Calculated properties

We ran HSE06 on TlCuCd₂Sb₂Se₂S₄ (I-42m) (temperature: 300) and found that its four-phonon scattering fraction for heat-carrying phonons at 300 K (BTE, HSE06) is 24.5 % and its thermal-conductivity-weighted median phonon mean free path at 300 K from HSE06 BTE calculations is 1.9 nm.
When MgMnSe2 (P-4m2) (temperature: 300) is calculated with HSE06, the four-phonon scattering fraction for heat-carrying phonons at 300 K (BTE, HSE06) is 17.7 % and the thermal-conductivity-weighted median phonon mean free path at 300 K from HSE06 BTE calculations is 172.5 nm.